Computed values

CaLa2Au (space group Cmcm) | DFT (r2SCAN) | absorptive part of the interband relative permittivity at 0.5 eV 56 | absorptive part of the interband relative permittivity at 0.75 eV 52 | absorptive part of the interband relative permittivity at 1 eV 44 | absorptive part of the interband relative permittivity at 1.25 eV 31 | absorptive part of the interband relative permittivity at 1.5 eV 26 | absorptive part of the interband relative permittivity at 2 eV 17
Ta3Mo (space group Immm) | DFT (r2SCAN) | absorptive part of the interband relative permittivity at 3 eV 19 | absorptive part of the interband relative permittivity at 5 eV 16
MgRu2Si (space group Cmcm) | DFT (r2SCAN) | absorptive part of the interband relative permittivity at 3 eV 9.7 | absorptive part of the interband relative permittivity at 5 eV 7.7
EuRu2Ge2 (space group I4/mmm) | DFT (r2SCAN) | absorptive part of the interband relative permittivity at 0.5 eV 47 | absorptive part of the interband relative permittivity at 0.75 eV 34 | absorptive part of the interband relative permittivity at 1 eV 25 | absorptive part of the interband relative permittivity at 1.25 eV 16 | absorptive part of the interband relative permittivity at 1.5 eV 13 | absorptive part of the interband relative permittivity at 2 eV 15